Calculated properties

r2SCAN gives tetragonal Y2PSe (space group I41/amd, No. 141) a unit cell volume (16 atoms) of 373.9 Å³ and a volume per atom of 23.37 Å³.
PET-OMAD-S (machine-learned potential) predicts that InAl2P2Bi (space group Cm) has a unit cell volume (12 atoms) of 302.4 Å³.
SevenNet-0+D3(BJ) (machine-learned potential) predicts that rhombohedral ordered Ga0.8Al0.2P (space group R3m, No. 160) has a unit cell volume (hexagonal axes, 30 atoms) of 604.8 Å³.
TM predicts that cubic AlPd3 (space group Pm-3m, No. 221) has a unit cell volume of 57.42 Å³ and a number of atoms in the cell of 4.
PET-OMat-S (machine-learned potential) gives Mn3NiN (space group P4/mmm) a unit cell volume of 55.63 Å³ and a number of atoms in the cell of 5.
r2SCAN+U predicts that rhombohedral Mg3MnO4 (space group R-3m, No. 166) has a unit cell volume (hexagonal axes) of 233.3 Å³ and a number of atoms in the cell of 24.
PET-MAD-S 1.6 (machine-learned potential) predicts that hexagonal YSi2 (space group P6/mmm, No. 191) has a unit cell volume (3 atoms) of 57.59 Å³ and a volume per atom of 19.20 Å³.
r2SCAN gives NbMo15 (space group Pm-3m) a unit cell volume (16 atoms) of 252.0 Å³ and a volume per atom of 15.75 Å³.